DFT results

1. Au2CuZn4 (R-3m): GGA-PBEsol volume of the conventional unit cell (hexagonal axes, 21 atoms) 326.0 Å³
2. WMoN2 (P6_3/mmc): GGA-PBE volume of the conventional unit cell 81.32 Å³, number of formula units Z 2
3. TiPd2Sb (P4/mmm): MS-B86bl volume of the conventional unit cell 66.12 Å³, number of formula units Z 1
4. BaSnGeF (P4/nmm): r²SCAN+rVV10 volume of the conventional unit cell (8 atoms) 194.6 Å³
5. LaMgHfAs3 (P21/m): PET-MAD-S 1.6 (machine-learned potential) volume of the conventional unit cell 282.7 Å³, number of atoms in the cell 12
6. VNi5 (P-62m): HISS volume of the conventional unit cell 62.91 Å³, number of atoms in the cell 6
7. HgTiCl3 (P-1): r²SCAN+U+rVV10 volume of the conventional unit cell (Z = 2) 288.4 Å³
8. Cd4Zn11CrSe16 (I222): r²SCAN volume of the conventional unit cell (Z = 2) 1552 Å³
9. BaClF (P213): r²SCAN0 volume of the conventional unit cell (Z = 4) 326.3 Å³, volume per atom 27.19 Å³
10. tungsten(IV) sulfide (WS2) (R-3m): r²SCAN+D3(BJ) volume of the conventional unit cell (hexagonal axes) 161.3 Å³, number of formula units Z 3, volume per atom 17.92 Å³
11. ordered K0.5Na0.5AlTe2 (I422): GGA-PBE volume of the conventional unit cell (16 atoms) 508.1 Å³, volume per atom 31.76 Å³
12. CdSnSCl2 (Cmcm): r²SCAN+rVV10 volume of the conventional unit cell (20 atoms) 492.4 Å³
13. Heusler TaRu2Al: r²SCAN volume of the conventional unit cell (16 atoms) 232.2 Å³, volume per atom 14.51 Å³
14. Si2GeO6 (C222): GGA-PBEsol volume of the conventional unit cell 267.5 Å³, number of formula units Z 2
15. YGa5AlN7 (R3m): r²SCAN volume of the conventional unit cell (hexagonal axes) 419.1 Å³, number of formula units Z 3
16. Na7TlCl8 (P4/mmm): r²SCAN+rVV10 volume of the conventional unit cell 377.8 Å³, number of formula units Z 1, volume per atom 23.61 Å³
17. RhCu2Al3 (P-3m1): PET-OMat-S (machine-learned potential) volume of the conventional unit cell 80.09 Å³, number of formula units Z 1
18. NaTlTe (P4/nmm): HSE06+D3 volume of the conventional unit cell (6 atoms) 178.9 Å³
19. CsMn5Se8 (C2/m): r²SCAN volume of the conventional unit cell 648.2 Å³, number of atoms in the cell 28
20. Pb2GeCl6 (R-3m): r²SCAN+rVV10 volume of the conventional unit cell (hexagonal axes) 778.8 Å³, number of formula units Z 3, volume per atom 28.85 Å³
21. ZrTiMoN3 (P3m1): GGA-PBE volume of the conventional unit cell 63.59 Å³, number of formula units Z 1
22. PbGe3Se8 (Cmmm): GGA-PBEsol volume of the conventional unit cell (24 atoms) 598.6 Å³
23. YCrNbO7 (P-1): r²SCAN+rVV10 volume of the conventional unit cell (Z = 2) 285.2 Å³
24. BiScTe2 (R-3m): r²SCAN+rVV10 volume of the conventional unit cell (hexagonal axes) 393.0 Å³, number of formula units Z 3